{"compound": "Th2Tc2C3", "space_group": "C2/m, No. 12", "method": "r2SCAN meta-GGA", "unit cell volume (14 atoms) [Å³]": 215.9, "volume per atom [Å³]": 15.42}
{"compound": "VRu3", "space_group": "P-3m1, No. 164", "method": "r2SCAN meta-GGA", "unit cell volume [Å³]": 108.6, "number of atoms in the cell": 8}
{"compound": "Ba3SrO3", "space_group": "Pmmn, No. 59", "method": "r2SCAN meta-GGA", "unit cell volume [Å³]": 1914, "number of formula units Z": 10, "volume per atom [Å³]": 27.34}
{"compound": "Sc3As2Se", "space_group": "Immm, No. 71", "method": "DFT (PBEsol)", "conventional cell volume (Z = 2) [Å³]": 237.0}
{"compound": "KY4Ge5", "space_group": "Pmma, No. 51", "method": "r2SCAN meta-GGA", "unit cell volume [Å³]": 534.0, "number of atoms in the cell": 20}
{"compound": "BaSrTi2O6", "space_group": "R3m, No. 160", "method": "rigid-ion Morse (force field)", "remark": "doubtful", "unit cell volume (hexagonal axes, 30 atoms) [Å³]": 373.9}
{"compound": "skutterudite Ge3Ir2Se3", "method": "r²SCAN+rVV10", "cell volume V (hexagonal axes, Z = 12) [Å³]": 1896}
{"compound": "LaCuGe3", "space_group": "P2/m, No. 10", "method": "r2SCAN meta-GGA", "unit cell volume [Å³]": 201.6, "number of formula units Z": 2}
{"compound": "HfS2", "space_group": "P6_3mc, No. 186", "method": "r²SCAN+rVV10", "cell volume V (6 atoms) [Å³]": 135.1}
{"compound": "CuAu3", "space_group": "Pm-3m", "method": "DFT (PBE)", "unit-cell volume [Å³]": 67.12, "number of formula units Z": 1}
{"compound": "BiSeBr", "space_group": "P6_3mc, No. 186", "method": "vdW-DF3-opt2", "conventional cell volume [Å³]": 188.7, "number of atoms in the cell": 6}
{"compound": "Lu2Cl3I3", "space_group": "P-6", "method": "r2SCAN meta-GGA", "unit cell volume [Å³]": 287.6, "number of atoms in the cell": 8}
{"compound": "CSi11", "space_group": "P3m1, No. 156", "method": "DFT (PBEsol)", "unit cell volume [Å³]": 220.5, "number of formula units Z": 1}
{"compound": "Bi2Sb2STe5", "space_group": "R3m, No. 160", "method": "HSE06+D3", "volume of the unit cell (hexagonal axes) [Å³]": 956.0, "number of atoms in the cell": 30}
{"compound": "Ge4SSeTe2", "space_group": "Fmm2", "method": "r2SCAN meta-GGA", "cell volume [Å³]": 813.0, "number of formula units Z": 4}
{"compound": "TiNb7N8", "space_group": "Pmmm, No. 47", "method": "vdW-DF-C09", "volume of the unit cell (16 atoms) [Å³]": 167.7}